| crystal | space group | method | V/N [Å³ per atom] |
|---|---|---|---|
| As2BGa4Sb3 | Imm2, No. 44 | DFT-r2SCAN | 24.0 |
| BaAu2Al4 | Pnma | DFT-r2SCAN | 20.9 |
| strontium nickel silicide (Sr2NiSi3) | P-62m, No. 189 | DFT-PBEsol | 21.3 |
| indium gallium aluminum antimonide (InGaAl3Sb5) | R3m, No. 160 | DFT (LDA) | 29.3 |
| niobium vanadium oxide (Nb2V4O9) | P-3c1, No. 165 | r2SCAN+U | 10.9 |
| Ba2ZnAsN | P21/m | r2SCAN+rVV10 | 25.7 |
| La-Hf-Rh-Pb compound La2HfRh4Pb3 | P-4m2, No. 115 | DFT-r2SCAN | 22.7 |
| La2Mo2C3 | C2/m | DFT-r2SCAN | 16.5 |